{"compound": "HgBaF₄", "space_group": "R3̄m", "method": "DFT (PBEsol)", "conventional cell volume (hexagonal axes, 18 atoms) [Å³]": 302.6}
{"compound": "PdSe", "space_group": "R-3m", "method": "r²SCAN+rVV10", "volume of the unit cell (hexagonal axes) [Å³]": 232.0, "number of formula units Z": 6, "volume per atom [Å³]": 19.33}
{"compound": "Ta₅B₆", "space_group": "Cmmm", "method": "PET-MAD-S 1.6 (machine-learned potential)", "volume of the conventional unit cell [Å³]": 233.9, "number of formula units Z": 2}
{"compound": "Cu3AgCd2I8", "space_group": "C2", "method": "GFN1-xTB (tight binding)", "unit cell volume [Å³]": 960.7, "number of formula units Z": 2}
{"compound": "Nb₅N₄", "space_group": "P31m", "method": "r2SCAN meta-GGA", "volume of the unit cell [Å³]": 634.5, "number of atoms in the cell": 54}
{"compound": "CoCsC₄O₄", "space_group": "I4̄", "method": "DFT-LDA", "unit cell volume [Å³]": 321.1, "number of atoms in the cell": 20, "volume per atom [Å³]": 16.06}
{"compound": "Co₂YGe₂", "space_group": "I4/mmm", "method": "r²SCAN+rVV10", "volume of the conventional unit cell [Å³]": 153.7, "number of atoms in the cell": 10}
{"compound": "KNOF2", "space_group": "Pnma", "method": "r²SCAN+rVV10", "unit cell volume (20 atoms) [Å³]": 299.6}
{"compound": "ScV2O6", "space_group": "Cm", "method": "r²SCANh", "unit-cell volume [Å³]": 238.7, "number of formula units Z": 2}
{"compound": "In₄Ag₆AuNi", "space_group": "Cm", "method": "DFT (PBEsol)", "unit cell volume [Å³]": 424.2, "number of formula units Z": 2}
{"compound": "Ti₂CaSrO₆", "space_group": "Pmc2₁", "method": "DFT (PBEsol)", "unit cell volume [Å³]": 228.9, "number of formula units Z": 2, "volume per atom [Å³]": 11.45}
{"compound": "Al₄ScBN₆", "space_group": "P3m1", "method": "PET-OMat-S (machine-learned potential)", "cell volume V [Å³]": 126.4, "number of atoms in the cell": 12}
{"compound": "NbCuS₃", "space_group": "Pnma", "method": "r²SCAN+rVV10", "cell volume V (Z = 4) [Å³]": 389.8, "volume per atom [Å³]": 19.49}
{"compound": "Al₃Zn₅Ag₃", "space_group": "P3m1", "method": "r2SCAN meta-GGA", "volume of the unit cell (Z = 1) [Å³]": 170.5}
{"compound": "MoWV₂", "space_group": "Fm3̄m", "method": "r2SCAN meta-GGA", "unit cell volume [Å³]": 229.6, "number of formula units Z": 4}
{"compound": "ordered Mg₀.₄Zn₀.₆S", "space_group": "R3m", "method": "PET-OMAD-S (machine-learned potential)", "cell volume V (hexagonal axes, 30 atoms) [Å³]": 614.7}